According to DFT-PBEsol, Sn4Cu (space group Ccce) has a min. optical phonon freq. at Γ (imag. as negative) of 35.14 cm-1. At the HSE03 level, Sn2AlYMg (space group P3m1) shows a min. optical phonon freq. at Γ (imag. as negative) of 77.54 cm-1. According to DFT-HSE06, CuPt2Nb (space group Pmmm) has a min. optical phonon freq. at Γ (imag. as negative) of 102.6 cm-1. According to rVV10, Hf2ZrS2Se4 (space group P-3m1) has a min. optical phonon freq. at Γ (imag. as negative) of 19.45 cm-1. At the DFT-HSE06 level, BeCs4P2 (space group R-3m) shows a min. optical phonon freq. at Γ (imag. as negative) of 37.41 cm-1. At the r2SCAN+D3(BJ) level, TiNBr (space group R-3m) (-2% uniaxial strain parallel to [11-20]) shows a min. optical phonon freq. at Γ (imag. as negative) of 82.83 cm-1. According to GFN1-xTB (tight binding), SnGe5 (space group Imm2) (+4.5% biaxial strain in the (010) plane) has a min. optical phonon freq. at Γ (imag. as negative) of 58.09 cm-1. According to DFT-PBEsol, NaK3Se4O10 (space group Pm) (at the lattice parameters of K3NaS4O10) has a min. optical phonon freq. at Γ (imag. as negative) of -89.75 cm-1, a mean clamped-ion dielectric constant of 3.249 and a polarization-averaged long-wavelength refractive index of 1.802.